{"formula": "SrPb2Se3", "sg": "C2/m", "xc": "PBEsol", "unit cell volume [Å³]": 348.3, "number of atoms in the cell": 12}
{"formula": "Mg₃CdSe₄", "sg": "P-43m, cubic", "xc": "HSE06", "unit cell volume [Å³]": 215.6, "number of formula units Z": 1}